Simulation summary

crystal & symmetry & theory & remark & effective mass of electrons [m_e] \\
\hline
cubic SiBr$_4$ & I-43m, No. 217 & DFT (LDA) & doubtful & 0.70 \\
BeAg2SnTe4 & I-4 & DFT-PBEsol & - & 0.18 \\
trigonal LiCoSe$_2$ & P-3m1, No. 164 & DFT (r2SCAN) & - & 0.77 \\
rhombohedral Li$_3$CuCl$_4$ & R3m, No. 160 & DFT (r2SCAN) & - & 0.47 \\